| Formula | Space group | Method | Average QTAIM atomic volume of K [Å³] | Average QTAIM atomic volume of Li [Å³] | Average QTAIM atomic volume of Ce [Å³] | Average QTAIM atomic volume of I [Å³] |
|---|---|---|---|---|---|---|
| CeLi$_2$KI$_6$ | R3 | r2SCAN+U | 22.8 | 4.6 | 22.9 | 55.4 |